Crystal, Symmetry, Method, Calculated gap of one spin [eV]
Rb3Sr(BO3)2, "P-3m1, trigonal", DFT-HSE06, 5.23
CuNiGeS4, "Imma, orthorhombic", DFT-HSE06, 0.99
Rb3Cr2Cl7, I4/mmm, DFT-HSE06, 6.26
EuCuSb, P63/mmc, DFT-HSE06, 0.49
Cs2Mg3ScF12, "R-3m, rhombohedral", DFT-HSE06, 9.42
Ca3Ga3Sn2O12, "Ia-3d, cubic", DFT-HSE06, 4.97
CuMg14FeO16, "P4/mmm, tetragonal", DFT-HSE06, 4.70
Pu4Cl5F4, "I4/m, tetragonal", DFT-HSE06, 6.60